Compound & Symmetry & Functional & Remark & Heat of formation [eV per atom] & observed \\
\hline
rhombohedral Sr2AuN & R-3m & DFT (r2SCAN) & - & -0.74 & - \\
zinc-blende InAs & F-43m & HSE06+D3 & - & -0.29 & formation enthalpy -58.6 kJ/mol (298 K) \\
orthorhombic PrRhIn4 & Pmma & r2SCAN+rVV10 & - & -0.58 & - \\
tetragonal Ti2Au2In & P4/mbm & DFT (r2SCAN) & - & -0.38 & - \\
orthorhombic Ba3P2F4 & C222_1 & DFT (r2SCAN) & - & -3.10 & - \\
monoclinic BaFe2(SeO3)4 & P2/c & r2SCAN+U & - & -1.47 & - \\
monoclinic InMo3F12 & P2_1/c & DFT (r2SCAN) & - & -2.66 & - \\
Ga2Al3Sb5 & R3m & rev-vdW-DF2 & doubtful: it includes the strain energy of another functional's geometry & -0.14 & - \\
orthorhombic LiInSbS4 & Imma & DFT (r2SCAN) & - & -0.70 & - \\
ThCr2Si2-type BaRh2As2 & I4/mmm & DFT (r2SCAN) & - & -0.94 & - \\
monoclinic NbAt4 & C2/m & r2SCAN+rVV10 & - & -0.31 & - \\
tetragonal NaAg2LuF8 & I422 & DFT (r2SCAN) & - & -2.64 & - \\
trigonal BSCl & P-3m1 & r2SCAN+D4 & - & -0.72 & - \\
C14H14BrNO5 & P21 & r2SCAN+rVV10 & - & -0.24 & - \\
orthorhombic SrAlH5 & P2_12_12_1 & r2SCAN+rVV10 & - & -0.43 & - \\
monoclinic Y2PtSe5 & C2/m & r2SCAN+rVV10 & - & -1.36 & - \\